Simulation summary

* Fm-3m PbS(100) on P-4m2 AlInP2(100) [zincblende (110)]: r2SCAN+rVV10 with HSE06 band edges valence band discontinuity ΔE_v (positive if higher in the film) -0.0579 eV, conduction band discontinuity ΔE_c (positive if higher in the film) -1.80 eV
* MgTe (11-20) [P63mc] deposited on La2O2Te (102) [I4/mmm], fit 2: r2SCAN+rVV10 with HSE06 band edges valence band discontinuity ΔE_v (positive if higher in the film) -0.889 eV, conduction band discontinuity ΔE_c (positive if higher in the film) -0.393 eV